First-principles data

tetragonal Sc₂BAlN₄ [P4/mmm, tetragonal] / DFT (PBE) / cell volume V: 78.34 Å³ / number of formula units Z: 1 / volume per atom: 9.793 Å³
tetragonal TiVMoCo [P4mm, tetragonal] / DFT (PBEsol) / cell volume V: 53.59 Å³ / number of formula units Z: 1
hexagonal KLi₂P [P6/mmm, hexagonal] / HSE06 hybrid DFT / cell volume V: 104.5 Å³ / number of atoms in the cell: 4
Cu2Ta3 [P-3m1] / r2SCAN meta-GGA / cell volume V: 82.97 Å³ / number of formula units Z: 1
monoclinic ordered Sn₀.₂₅Si₀.₇₅O₂ [C2, monoclinic] / DFT (PBEsol) / cell volume V (24 atoms): 374.6 Å³
3C-aluminum nitride / DFT (PBE) / cell volume V: 85.25 Å³ / number of atoms in the cell: 8 / volume per atom: 10.66 Å³
monoclinic Sr₂CN₂Cl₂ [C2/m, monoclinic] / DFT (PBEsol) / cell volume V: 289.2 Å³ / number of formula units Z: 2
monoclinic digallium tritelluride (Ga₂Te₃) [Cc, monoclinic] / r²SCAN+rVV10 / cell volume V (Z = 4): 623.4 Å³
hexagonal CsKPd [P6₃/mmc, hexagonal] / r2SCAN meta-GGA / cell volume V (6 atoms): 222.8 Å³
cubic Nb₃N₄ [Pm3̄m, cubic] / r2SCAN meta-GGA / cell volume V (7 atoms): 78.89 Å³
MoSi2C3 [I-4m2] / MS1 / cell volume V (Z = 2): 135.6 Å³ / volume per atom: 11.30 Å³
monoclinic Au₂Al₂SSe₃ [C2, monoclinic] / DFT-LDA (remark: doubtful: it relaxed to a cell whose proportions differ from the given one's by over 8%) / cell volume V: 351.9 Å³ / number of formula units Z: 2
trigonal B₃N₂P [P3m1, trigonal] / PET-OMat-S (machine-learned potential) / cell volume V: 92.41 Å³ / number of atoms in the cell: 12 / volume per atom: 7.701 Å³
hexagonal NaVCl₃ [P6₃/mmc, hexagonal] / r2SCAN meta-GGA (remark: not the ground state) / cell volume V: 244.5 Å³ / number of formula units Z: 2 / volume per atom: 24.45 Å³
tetragonal Sn₂GeSi [I4̄2d, tetragonal] / PET-OMat-S (machine-learned potential) / cell volume V: 464.4 Å³ / number of formula units Z: 4
CuNbO3 [C2/m] / DFT (PBEsol) / cell volume V: 551.6 Å³ / number of atoms in the cell: 40
GaAl3P3Bi [R3m] / r2SCAN meta-GGA / cell volume V (hexagonal axes): 551.0 Å³ / number of atoms in the cell: 24
rhombohedral Ni₃Cu₃Sn₂ [R3̄m, rhombohedral] / DFT (PBE) / cell volume V (hexagonal axes, 24 atoms): 329.5 Å³
Ge3Si [P-4m2] / PET-MAD-S 1.6 (machine-learned potential) / cell volume V: 88.51 Å³ / number of atoms in the cell: 4
Tl2SnO3 [Pnma] / r2SCAN meta-GGA / cell volume V: 420.0 Å³ / number of atoms in the cell: 24
K2Pb2S3 [I213] / r2SCAN meta-GGA / cell volume V: 898.5 Å³ / number of formula units Z: 4 / volume per atom: 32.09 Å³
LaZnSi [P-6m2] / MACE-MPA-0 (machine-learned potential) / cell volume V: 67.69 Å³ / number of atoms in the cell: 3
tetragonal tellurium disulfide (TeS₂) [P4₁2₁2, tetragonal] / DFT-LDA / cell volume V (12 atoms): 287.3 Å³
Na2Cu7S6 [P3m1] / r2SCAN meta-GGA / cell volume V (Z = 1): 253.5 Å³
cubic magnesium silicide (Mg₂Si) [Fm3̄m, cubic] / HSEsol / cell volume V (Z = 4): 251.3 Å³
orthorhombic lanthanum yttrium sulfide (LaYS₃) [Ibca, orthorhombic] / HSE06 hybrid DFT / cell volume V (80 atoms): 2229 Å³ / volume per atom: 27.86 Å³
trigonal Ge₅SnS₄Se₂ [P3̄m1, trigonal] / r2SCAN meta-GGA / cell volume V: 255.1 Å³ / number of formula units Z: 1 / volume per atom: 21.25 Å³
anatase HfO2 [I41/amd] / SCAN / cell volume V: 164.1 Å³ / number of formula units Z: 4 / volume per atom: 13.68 Å³
TiIrGa5 [P4/mmm] / DFT (PBEsol) / cell volume V (7 atoms): 112.8 Å³
tetragonal In₂SbTe [I4₁/amd, tetragonal] / r²SCAN+rVV10 / cell volume V: 456.0 Å³ / number of formula units Z: 4 / volume per atom: 28.50 Å³
tetragonal ZnPd₅Al₄ [P4/mmm, tetragonal] / DFT (PBEsol) / cell volume V: 140.1 Å³ / number of atoms in the cell: 10
PtSe [Fm-3m] / DFT (PBEsol) / cell volume V: 141.4 Å³ / number of formula units Z: 4 / volume per atom: 17.68 Å³